Calculated properties

TaWVP<sub>3</sub> in Cm, #8 was studied in r²SCAN, where its unit cell volume equals 174.9 Å³ and its number of atoms in the cell equals 12.
Within r²SCAN, BaSr(O<sub>2</sub>)<sub>2</sub> in C2/m, #12 is found to have a unit cell volume of 186.8 Å³ and a number of formula units Z of 2.
Within r²SCAN+D4, 4H-zinc(II) sulfide is found to have a volume of the unit cell (8 atoms) of 154.8 Å³.
Gd<sub>2</sub>Pt<sub>2</sub>Cu<sub>3</sub>Zn<sub>5</sub> in R3m, #160 was studied in r²SCAN+rVV10, where its unit cell volume (hexagonal axes, Z = 3) equals 543.6 Å³.
MoSn<sub>2</sub>S<sub>6</sub> in R-3, #148 was studied in vdW-DF-cx, where its volume of the conventional unit cell (hexagonal axes, 27 atoms) equals 574.7 Å³ and its volume per atom equals 21.29 Å³.
zirconium(IV) selenide in P6<sub>3</sub>mc, #186 was studied in HSE06+D3(BJ), where its volume of the unit cell equals 144.9 Å³ and its number of formula units Z equals 2.
HgSe in Cm was studied in r²SCAN, where its volume of the conventional unit cell equals 356.6 Å³ and its number of formula units Z equals 6.
Within r²SCAN+U, Li<sub>2</sub>Mn<sub>3</sub>O<sub>7</sub> in P-1, #2 is found to have a cell volume of 236.6 Å³ and a number of atoms in the cell of 24.
Ti<sub>2</sub>NbRu<sub>3</sub> in P4/mmm, #123 was studied in PBEsol, where its volume of the conventional unit cell equals 87.29 Å³, its number of atoms in the cell equals 6 and its volume per atom equals 14.55 Å³.
Within r²SCAN, MnFe<sub>14</sub>Si in Cmmm, #65 is found to have a volume of the unit cell (Z = 2) of 375.0 Å³.
Rb<sub>3</sub>Au<sub>3</sub>Sb<sub>2</sub> in R-3m, #166 was studied in r²SCAN+rVV10, where its volume of the conventional unit cell (hexagonal axes, 24 atoms) equals 774.0 Å³.
Co<sub>2</sub>Ni<sub>3</sub>Si<sub>10</sub> in Immm, #71 was studied in MACE-MPA-0 (machine-learned potential), where its conventional cell volume (30 atoms) equals 396.5 Å³.